Calculated properties

* Pm-3n Cr3Si(100) on P43212 ZnP2(001): r2SCAN+rVV10 minimum distance across the interface d_min 2.28 Å, interface dipole potential -0.09 eV
* N2Nd4Se3 (space group C2/c), at 300 K: r2SCAN lattice thermal conductivity (kL) 2.0 W/(m·K), κL (isotopically pure) 2.0 W/(m·K), lattice thermal conductivity including grain-boundary scattering (100 nm grains) 1.5 W/(m·K), phonon thermal diffusivity Dph 1.3 mm²/s, volumetric heat capacity at constant volume 1.55 MJ/(m³ K), heat-capacity-weighted anharmonic linewidth-to-frequency ratio in percent 1.5
* CuLu2O14Po2S2 (space group P-1): r2SCAN+U energy above hull (E_hull) 0.0 meV atom⁻¹, volumetric mass density 6.28 g/cm3, spin-orbit-corrected formation energy per atom -1.981 eV atom⁻¹
* a-Si29.9Al4.1O66: r2SCAN+rVV10 (remark: a learned potential made the glass; the cells have voids) phonon heat capacity Cv(500 K) in the harmonic approximation 0.974 J/(g K), phonon heat capacity Cv(600 K) in the harmonic approximation 1.04 J/(g K)
* Ca5ScIn6 (space group Immm): r2SCAN elastic stiffness C44 41.9 GPa, elastic stiffness C55 8.7 GPa, elastic stiffness C66 37.8 GPa
* TiTeSe4 (space group Imma): r2SCAN+rVV10 number of 3d electrons per titanium atom in filled states 2.6, Ti 3d-band center vs. VBM (occupied states) -2.86 eV, number of 5s electrons per tellurium atom in filled states 1.9, Te 5s-band center vs. VBM (occupied states) -12.07 eV, number of 5p electrons per tellurium atom in filled states 3.2, number of 4p electrons per selenium atom in filled states 4.5
* CaIn2P2 (space group P6_3/mmc), H at an interstitial site (H_i): r2SCAN with HSE06 band edges (remark: further charges may be stable) charge-state transition level (1+/1-) referenced to the VBM 0.46 eV, charge-state transition level (1+/1-) under the CBM 0.66 eV
* CdHg2S3 (space group Cmc2_1): r2SCAN+rVV10 shifted to the HSE06 gap long-wavelength index of refraction 2.66, electronic contribution to the dielectric constant 7.07, refractive index n (λ = 589 nm) 2.68, double refraction at long wavelengths 0.008, birefringence at 589 nm 0.037, direct-transition absorption onset at α = 1 × 10⁴ cm⁻¹ 1.06 eV
* GaLa2Pt2 (space group Cmmm): r2SCAN volume per atom 24 A^3/atom
* Be4C5Hf3 (space group R-3m): r2SCAN volume per atom 10 A^3/atom
* Cl12ReSe2 (space group Fdd2): r2SCAN+rVV10 Weiss temperature θW -8.0 K
* ordered Cd0.375Zn0.625Br2 (space group P2/m), (221) surface: r2SCAN+rVV10 γ_surf 0.2 J/m^2
* Ca2Ir3Si5 (space group C2/c): r2SCAN elastic stiffness C44 81.1 GPa, elastic stiffness C55 81.4 GPa, elastic stiffness C66 92.0 GPa, elastic stiffness C15 6.4 GPa, elastic stiffness C25 -0.5 GPa, elastic stiffness C35 -2.8 GPa
* Al3Cu2HfNiSc2 (space group Amm2): PBEsol density of electronic states g(E) within roughly 0.4 eV on either side of the Fermi level 0.539 states/eV per atom
* Hf2TaSi2 (space group P4/mbm): r2SCAN E_f -0.8 eV atom⁻¹
* CuF6Pd2 (space group Pbca): r2SCAN E_f -1.5 eV atom⁻¹
* Al2HfPd4Y (space group P-6m2): r2SCAN unscreened plasma energy of the conduction electrons 4.70 eV, minimum unscreened ħω_p over polarizations 3.27 eV, lowest plasmon frequency 13.53 eV, plasmonic quality factor −ε1/ε2 at 633 nm 0.28, solar-weighted absorptance of an optically thick sample 41 %, daylight transmittance of a 10 nm film 48 %
* silica (SiO2) (space group Cc), p-type transport: HSE06 + SOC maximum PF/τ at 300 K 20 ×10¹⁰ W/(m K² s), maximum PF/τ at 600 K 31 ×10¹⁰ W/(m K² s), maximum PF/τ at 900 K 34 ×10¹⁰ W/(m K² s)
* LaRuSi3 (space group I4mm): r2SCAN temperature coefficient of resistivity at 300 K 0.38 % per K, resistivity ρ at T = 77 K 3.4 uOhm cm, 8 nm wire resistivity at 300 K along the best of three axes 34 uOhm cm, current-weighted MFP at 300 K 6.9 nm, Drude relaxation time at 300 K 9.9 fs, Wiedemann–Franz estimate of κe at T = 300 K 27 W/(m·K)
* Ag4SiO4 (space group P42/n), (100) surface, ending in Ag (out of AgO) over O (out of AgO), Ag, O, Si, O, Ag, AgO, AgO and Ag, from the bulk band edges: r2SCAN conduction band minimum below the vacuum level 4.3 eV
* MnO7P2V (space group C2): r2SCAN+U elastic stiffness C46 17.5 GPa
* Hf2ScTiZr4 (space group P4/mmm), neutral native Ti interstitial (Ti_i), 32-atom cell, from the pure elements: PBEsol E_f 2.0 eV
* NbZn16 (space group Cmcm): r2SCAN E_f -0.1 eV atom⁻¹
* KGdTe2 (space group R-3m): r2SCAN+rVV10 compression modulus 31 GPa